Computed values

Ba0.5Sr0.5TiO3/YInO3 on YInO3(001) by a dielectric-dependent hybrid+SOC -> hole barrier from the first layer into the second 0.316 eV, calculated first layer's gap 3.19 eV, calculated second layer's gap 4.80 eV
Zn<sub>2</sub>MgBeS<sub>4</sub> (P-42m, no. 111), -1.5% biaxial strain parallel to (100) by HSE06 -> calculated band gap 4.14 eV
Mn<sub>3</sub>Se<sub>2</sub>S<sub>4</sub> (Pbca, no. 61) by r²SCAN -> net magnetic moment 0.00 μB per atom
Sc4NCl5 (C2/m) by r²SCAN -> wavelength (dip in reflectance) 650 nm, reflectance (dip in reflectance) 32 %